Calculations on SnAlRe (I4mm, tetragonal) with r2SCAN meta-GGA yield a volume of the unit cell of 98.28 Å³, a number of formula units Z of 2 and a volume per atom of 16.38 Å³.
Calculations on WTaTi (Imma, orthorhombic) with DFT (PBEsol) yield a volume of the unit cell (Z = 4) of 199.7 Å³.
Calculations on 2H-PbI₂ (P3̄m1, trigonal) with r2SCAN+rVV10 yield a volume of the unit cell (3 atoms) of 127.1 Å³ and a volume per atom of 42.35 Å³.
With OFR2, we obtain for CsNa2As (Fm-3m) a volume of the unit cell (Z = 4) of 442.1 Å³.
Calculations on Be4Te3Se (P-43m) with DFT (PBEsol) yield a volume of the unit cell (8 atoms) of 166.0 Å³.
Calculations on Al₄GeSb₂Te (I4̄2m, tetragonal) with r2SCAN+D3(BJ) yield a volume of the unit cell (16 atoms) of 443.5 Å³.
With DFT (PBEsol), we obtain for Y2AuS (Cmcm) a volume of the unit cell (16 atoms) of 352.5 Å³.
With HSE06 hybrid DFT, we obtain for W₂Se₃S (P6₃/mmc, hexagonal) a volume of the unit cell of 540.0 Å³, a number of formula units Z of 4 and a volume per atom of 22.50 Å³.
With SCAN0, we obtain for HgLiSeI (R3m, rhombohedral) a volume of the unit cell (hexagonal axes, 12 atoms) of 359.9 Å³.
Calculations on MgSnPAs (Cc) with DFT (PBEsol) yield a volume of the unit cell of 418.0 Å³ and a number of formula units Z of 4.
Calculations on GeO₂ (Cc, monoclinic) with DFT (PBE) yield a volume of the unit cell (24 atoms) of 405.6 Å³.
With HSE06+D3(BJ), we obtain for C₃₈H₂₂ (P2₁/c, monoclinic) (remark: doubtful: the cell isn't fully relaxed) a volume of the unit cell of 1234 Å³, a number of atoms in the cell of 120 and a volume per atom of 10.28 Å³.
Calculations on Ga₇Mg₂Li₇O₁₆ (Pc, monoclinic) with r2SCAN meta-GGA yield a volume of the unit cell (64 atoms) of 698.2 Å³ and a volume per atom of 10.91 Å³.
Calculations on CuGe₂ (Fm3̄m, cubic) with r2SCAN meta-GGA yield a volume of the unit cell of 202.7 Å³, a number of atoms in the cell of 12 and a volume per atom of 16.89 Å³.
Calculations on C₁₀H₇N₃O₅Zn (Cc, monoclinic) with r2SCAN+rVV10 yield a volume of the unit cell (Z = 4) of 979.7 Å³.
Calculations on BiAuF₄ (Cmmm, orthorhombic) with optB88-vdW yield a volume of the unit cell (12 atoms) of 230.9 Å³.